With HSE06 + SOC, we obtain for conduction-band electrons in Ca4PtO6 (R-3c) a thermopower at 300 K for a doping level of 1e+18 cm⁻³ of -710 uV/K, a thermopower at 300 K for a doping level of 1e+19 cm⁻³ of -512 uV/K, a thermopower at 300 K for a doping level of 1e+20 cm⁻³ of -319 uV/K and a thermopower at 300 K for a doping level of 1e+21 cm⁻³ of -147 uV/K.

Calculations on LaPtSi (P-6m2) with DFT-r2SCAN yield a 450 nm reflectance of 34 %, a 550 nm reflectance of 49 %, a 633 nm reflectance of 59 % and a 650 nm reflectance of 58 %.

Calculations on ScNi2Pt (P4/mmm) with DFT-r2SCAN yield a CIELAB lightness L* of 83, an a* coordinate in CIELAB color space of -1, a CIELAB b* of 3 and a CIE 1976 a,b chroma of 3.

Calculations on InPSe3S (P1) with r²SCAN + SOC yield a Seebeck coefficient along the maximum-conductivity direction at zero doping and T = 900 K of -285 uV/K, an intrinsic Seebeck coefficient along the second most conductive axis at 900 K of -121 uV/K and a Seebeck coeff. (intrinsic, 3rd most conductive direction, 900 K) of -486 uV/K.

Calculations on ordered Sr0.5Ca0.5Ag (P4/mmm) with optB88-vdW yield a mean atomic volume of 26 A^3/atom.

With r²SCAN+rVV10, we obtain for Lu(ClO4)3·3H2O (P-1) a mean atomic volume of 11 A^3/atom.

Calculations on AuBe (P213) with the RPA on the bulk modulus (on r²SCAN's orbitals) yield a RPA bulk modulus of 163.3 GPa.

With PBEsol + SOC, we obtain for Sr3Ir4Sn4 (I-43m) an unscreened plasma energy ħω_pl of 2.0 eV, an rms Fermi velocity of 0.20 ×10⁶ m/s, a logarithmic average phonon frequency ω_log of 11 meV, a coupling-weighted RMS phonon energy of 14 meV, a λ⟨(ħω)²⟩ of 120 meV² and a λ-weighted median phonon energy of 12 meV.

Calculations on SrB4S7 (Pmn21) (at 300 K) with DFT-r2SCAN yield a κL along a of 3.0 W m-1 K-1, a κ_lat (b axis) of 4.9 W m-1 K-1 and a κL along c of 5.5 W m-1 K-1.

Calculations on CsGdMgSe3 (Cmcm) with r²SCAN+rVV10 yield a mean atomic volume of 31 A^3/atom.

With a model fitted to full electron-phonon transport (PBEsol, on bands fitted to HSE06's, with spin-orbit coupling), we obtain for ordered Ge0.5Si0.5C (P3m1) (carriers: holes) a highest direction-averaged hole power factor (PF), modeled by a fit to full matrix elements of 33 μW/(cm K²).

With DFT-r2SCAN, we obtain for copper cobaltite (Imma) a volumetric mass density of 6.07 g cm⁻³, a formation energy ΔEcp relative to the most competing phases of 81 meV per atom and a cohesive energy (E_coh) of 4.64 eV per atom.

With DD-RSH-CAM, we obtain for V_O in AuAsO4 (C2/c) (site 8f at 0.18 0.09 0.78) (remark: further charges may be stable) an acceptor level (0/1-) above Ev of 4.35 eV and an acceptor level (0/1-) below Ec of 1.30 eV.

With r²SCAN shifted to the HSE06 gap, we obtain for sodalite (Na4Al3Si3O12Cl) an optical absorption edge at 10 μm⁻¹ (direct transitions only) of 7.92 eV, a direct optical absorption coefficient α at λ = 589 nm of 0.00 per μm and a photovoltaic efficiency limit of a 0.5 μm film from direct optical transitions of 0.0 %.

With DFT-r2SCAN, we obtain for CuCd(AsO4)(OH) (Pnma) a shear modulus of elasticity of 39.1 GPa, a modulus of elasticity in tension of 104 GPa, a Poisson's ratio (μ) of 0.33, a volumetric mass density of 5.57 g cm⁻³, an inverse volume compressibility of 97.9 GPa and a universal elastic anisotropy index of 0.35.

With DFT-r2SCAN, we obtain for Hf3ZrO8 (P1) a NLO coefficient d_powder of 4.15 pm/V, a largest nonlinear optical coefficient d with fundamental and second harmonic polarised in the same direction of 7.52 pm/V and a nonlinear optical Miller delta δM of 0.076 pm/V.

With DFT-r2SCAN, we obtain for La2Ru3B5 (C2) an enthalpy of formation of -0.6 eV per atom.

Calculations on TaNbRu (I4mm) with DFT-PBEsol yield a mean atomic volume of 16 A^3/atom.

With DFT-r2SCAN, we obtain for LaGa2Al2 (I4/mmm) a ρ × λ (worst axis) of 15.8 ×10⁻¹⁶ Ω m².

With r²SCAN+rVV10, we obtain for NiSi2(111)/1L-GaTe a work of separation without relaxation of 0.295 J/m^2, an equilibrium interlayer distance deq of 3.289 Å, a contact work function of 4.787 eV and a ΔE_vac on adding the sheet of -0.343 eV.

Calculations on Ba2B5O9Cl (Pnn2) with DFT-r2SCAN yield an average net Bader charge per Ba atom of 1.66 e, an average net Bader charge per B atom of 2.43 e, an average net Bader charge per O atom of -1.63 e and an average net Bader charge per Cl atom of -0.80 e.

Calculations on a (100) slab of distrontium cerate (Pbam) (9.1 Å film) with DFT-HSE06 yield a mean distance to the closest neighbouring atom of 2.273 Å, a height difference between the highest and lowest nuclei in the film of 8.403 Å and a minimum atomic pair distance r_min of 2.062 Å.

With r²SCAN+rVV10, we obtain for a (001) slab of MgBeSn2As4 (I-4) (half a layer of As termination above MgSn, from the bulk band edges) a surface ionization energy of 5.2 eV.

With r²SCAN+U+rVV10, we obtain for KInVCl6 (P-31c) an enthalpy of formation of -1.7 eV per atom.

With DFT-r2SCAN, we obtain for La2Cu4ZnSi3 (P-4m2) an electric field gradient Vzz at La of 6.63 ×10²¹ V/m², an EFG asymmetry parameter η at the La site of 0.55, a magnitude of e²qQ/h at the La site of 33.0 MHz, a maximum lanthanum nuclear quadrupole resonance (NQR) frequency of 6.86 MHz, an electric field gradient Vzz at Zn of -1.72 ×10²¹ V/m² and an EFG asymmetry parameter η at the Zn site of 0.00.

Calculations on a (001) film of CdHfF6 (about 8 Å thick, with Cl for the outermost F) with DFT-r2SCAN yield an ionization energy of 8.7 eV.

Calculations on BaCuBiSb (P4/nmm) with r²SCAN+rVV10 yield a per-atom electron population of the occupied Bi(6p) states of 3.6, a bismuth 6p band centre (filled states only, Fermi level at zero) of -1.86 eV, a per-atom electron population of the occupied Sb(5s) states of 1.7, an antimony 5s band centre (filled states only, Fermi level at zero) of -9.33 eV, a per-atom electron population of the occupied Sb(5p) states of 4.4 and an antimony 5p band centre (filled states only, Fermi level at zero) of -2.49 eV.

Calculations on Cd6InSb4I3 (R3) with r²SCAN+rVV10 yield an enthalpy of formation of -0.3 eV per atom.

Calculations on TaO2At (Cmcm) with r²SCAN+rVV10 yield an a-axis hole effective mass of 0.31 m_0, an effective hole mass along the crystallographic c axis of 0.90 m_0 and an effective hole mass parallel to b of 1.6 m_0.

Calculations on TaTi5C4Si2 (P3m1) with DFT-r2SCAN yield a mean atomic volume of 12 A^3/atom.

Calculations on Pd2Cu4Au5 (P-1) with DFT-r2SCAN yield a DOS at EF with SOC of 0.29 per eV per atom.

With DFT-r2SCAN, we obtain for Nd4Si3S12 (R3c) (at 600 K) a frequency at 50% cumulative lattice thermal conductivity of 42 cm^-1 and a frequency at 90% cumulative lattice thermal conductivity of 137 cm^-1.